FeNi₅ [Cmmm] | r²SCAN | energy above hull (E_hull): 3 meV per atom | crystal binding energy relative to isolated atoms: 4.74 eV/atom | DOS at the Fermi level: 0.61 per eV per atom | bare electronic specific heat coefficient γ: 8.70 mJ/(mol K²) | density: 9.01 g/cm^3
Ca₂NiSn₂ [C2/m] | r²SCAN | energy above hull (E_hull): 0.0 meV per atom | crystal binding energy relative to isolated atoms: 3.67 eV/atom | DOS at the Fermi level: 0.48 per eV per atom | bare electronic specific heat coefficient γ: 5.60 mJ/(mol K²) | density: 5.08 g/cm^3 | formation energy with SOC: -0.603 eV/atom
V₂Ni₈Ir [C2/m] | r²SCAN | energy above hull (E_hull): 107 meV per atom | crystal binding energy relative to isolated atoms: 4.98 eV/atom | DOS at the Fermi level: 0.88 per eV per atom | bare electronic specific heat coefficient γ: 23.0 mJ/(mol K²) | density: 10.29 g/cm^3 | formation energy with SOC: -0.100 eV/atom
VNiRhPd [I4̄m2] | r²SCAN | energy above hull (E_hull): 95 meV per atom | crystal binding energy relative to isolated atoms: 4.93 eV/atom | DOS at the Fermi level: 1.07 per eV per atom | bare electronic specific heat coefficient γ: 10.12 mJ/(mol K²) | density: 10.17 g/cm^3
LaInBi2 [P4/mmm] | r²SCAN+rVV10 | energy above hull (E_hull): 88 meV per atom | crystal binding energy relative to isolated atoms: 3.58 eV/atom | DOS at the Fermi level: 0.48 per eV per atom | bare electronic specific heat coefficient γ: 4.48 mJ/(mol K²) | density: 9.03 g/cm^3 | formation energy with SOC: -0.588 eV/atom
LaMg₂PtAu [I4mm] | r²SCAN | energy above hull (E_hull): 1 meV per atom | crystal binding energy relative to isolated atoms: 4.13 eV/atom | DOS at the Fermi level: 0.57 per eV per atom | bare electronic specific heat coefficient γ: 6.70 mJ/(mol K²) | density: 8.75 g/cm^3 | formation energy with SOC: -0.835 eV/atom
Sr₈GaRh₃O₁₆ [I4̄2m] | r²SCAN | energy above hull (E_hull): 0.0 meV per atom | crystal binding energy relative to isolated atoms: 5.13 eV/atom | DOS at the Fermi level: 0.38 per eV per atom | bare electronic specific heat coefficient γ: 24.6 mJ/(mol K²) | density: 5.81 g/cm^3
Ca5AgZn2 [I4/mcm] | r²SCAN | energy above hull (E_hull): 0.0 meV per atom | crystal binding energy relative to isolated atoms: 2.25 eV/atom | DOS at the Fermi level: 0.78 per eV per atom | bare electronic specific heat coefficient γ: 14.80 mJ/(mol K²) | density: 3.11 g/cm^3